Calculated properties

Tb2Re3Si5 in P4/mnc; r2SCAN (remark: 4f levels left out); energy above the ground-state hull: 0.0 meV atom⁻¹; total DOS at the Fermi energy: 0.36 per eV per atom; Sommerfeld parameter γ from the bare DOS at EF: 8.6 mJ/(mol K²); D_calc: 10.19 g/cm3; formation enthalpy with spin-orbit coupling: -0.624 eV per atom
Zr2NbZn in P4/mmm; r2SCAN; energy above the ground-state hull: 55 meV atom⁻¹; cohesion energy: 4.93 eV per atom; total DOS at the Fermi energy: 1.07 per eV per atom; Sommerfeld parameter γ from the bare DOS at EF: 10.08 mJ/(mol K²); D_calc: 7.30 g/cm3
orthorhombic Ca2GaNiRh in Imm2; r2SCAN; energy above the ground-state hull: 3 meV atom⁻¹; cohesion energy: 3.92 eV per atom; total DOS at the Fermi energy: 0.50 per eV per atom; Sommerfeld parameter γ from the bare DOS at EF: 5.85 mJ/(mol K²); D_calc: 5.25 g/cm3
orthorhombic B4Ru10Sc3Ta3 in Amm2; r2SCAN; energy above the ground-state hull: 3 meV atom⁻¹; cohesion energy: 6.82 eV per atom; total DOS at the Fermi energy: 0.61 per eV per atom; Sommerfeld parameter γ from the bare DOS at EF: 28.6 mJ/(mol K²); D_calc: 10.65 g/cm3; formation enthalpy with spin-orbit coupling: -0.642 eV per atom
monoclinic AlAu3Sn in C2/m; r2SCAN; energy above the ground-state hull: 78 meV atom⁻¹; cohesion energy: 3.59 eV per atom; total DOS at the Fermi energy: 0.36 per eV per atom; Sommerfeld parameter γ from the bare DOS at EF: 4.25 mJ/(mol K²); D_calc: 11.54 g/cm3; formation enthalpy with spin-orbit coupling: -0.177 eV per atom
La2PtZn3Ga4 in P-4m2; r2SCAN; energy above the ground-state hull: 44 meV atom⁻¹; cohesion energy: 3.61 eV per atom; total DOS at the Fermi energy: 0.38 per eV per atom; Sommerfeld parameter γ from the bare DOS at EF: 9.0 mJ/(mol K²); D_calc: 8.07 g/cm3; formation enthalpy with spin-orbit coupling: -0.673 eV per atom
Ba2Zn4Sn3Bi in P-4m2; r2SCAN; energy above the ground-state hull: 17 meV atom⁻¹; cohesion energy: 2.66 eV per atom; total DOS at the Fermi energy: 0.20 per eV per atom; Sommerfeld parameter γ from the bare DOS at EF: 4.7 mJ/(mol K²); D_calc: 6.93 g/cm3; formation enthalpy with spin-orbit coupling: -0.457 eV per atom
tetragonal Rh4ScTi3 in P4/mmm; r2SCAN; energy above the ground-state hull: 43 meV atom⁻¹; cohesion energy: 5.82 eV per atom; total DOS at the Fermi energy: 0.99 per eV per atom; Sommerfeld parameter γ from the bare DOS at EF: 18.72 mJ/(mol K²); D_calc: 8.20 g/cm3